crystal  symmetry  method  remark  result
In8Ga3  C2/m, No. 12  r2SCAN  elastically unstable  stiffness matrix element C44 -0.5 GPa; stiffness matrix element C55 5.1 GPa; stiffness matrix element C66 12.5 GPa; stiffness matrix element C15 -2.8 GPa; stiffness matrix element C25 -4.5 GPa; stiffness matrix element C35 -0.5 GPa
VFeAs2  Pmc21, No. 26  r2SCAN  -  redness minus yellowness (a* − b*) -6.0
Mg17MnAl11  Cm, No. 8  r2SCAN  -  electronic DOS at the Fermi energy 0.35 per eV per atom
SnZrI4Cl2  P-1, No. 2  r2SCAN  -  bulk elastic modulus 14 GPa